* SrNi₂Cu [R3m]: r²SCAN bandwidth of hyperbolic dispersion 0.00 eV, mean interband ε″ (800–2500 nm) 18
* Sc₃AsS [Pnma]: r²SCAN average net Bader charge per Sc atom 1.27 e, average net Bader charge per As atom -2.02 e, average net Bader charge per S atom -1.79 e
* CaAg₂Si₂ [I4/mmm]: r²SCAN electrical resistivity of a square nanowire 8 nm wide at 300 K (r2SCAN, with any SOC correction) 19.8 μΩ cm, τ_Drude (300 K, r2SCAN, SOC-corrected where applicable) 17.8 fs, phonon contribution to the resistivity at 77 K from Ziman's formula with the r2SCAN functional and any spin-orbit coupling (SOC) correction 1.18 μΩ cm, plasma frequency (r2SCAN, with any SOC correction) 5.53 eV, temperature coefficient of the phonon-limited resistivity at 300 K (r2SCAN, with any spin-orbit correction) 0.382 % per K, ratio of worst-direction to best-direction resistivity in r2SCAN, after any SOC correction 1.58
* CsSmGeSe₄ [P2₁2₁2₁]: revTPSS ΔHf -1.25 eV/atom
* InVO₃ [P4mm]: r²SCAN+U ΔHf -1.94 eV/atom
* Rb₂UIBr₅ [Cm]: r²SCAN+U ΔHf -1.78 eV/atom
* BaW₂P₂ [I4/mmm]: r²SCAN mean interband ε″ (800–2500 nm) 11
* Na₂BeSiO₄ [P2₁/c], vacant oxygen site (Va_O), 4e site (0.06, 0.24, 0.38): DD-RSH-CAM (remark: further charges may be stable) (+2/+1) double donor level above the valence band 4.93 eV, (+2/+1) double donor level below the conduction band 4.35 eV, (+1/0) donor level above the valence band 5.01 eV, (+1/0) donor level below the conduction band 4.27 eV
* kieserite-type NiSeO₄·H₂O: r²SCAN+U V/N 10.4 Å³/atom
* Pb₄SSe₂Te [I4̄2m]: r²SCAN (remark: doubtful) orientationally averaged effective hole mass (harmonic average) 0.574 mₑ
* Y₄Pd₁₂In [Im3̄m]: r²SCAN DOS at EF 0.17 per eV per atom
* ordered CoIn₀.₂Ga₀.₈ [P4/mmm]: r²SCAN Vzz(In) -1.74 ×10²¹ V/m², asymmetry parameter of the electric field gradient at In 0.05, magnitude of the In quadrupole coupling constant 32.5 MHz, highest In NQR frequency 5.41 MHz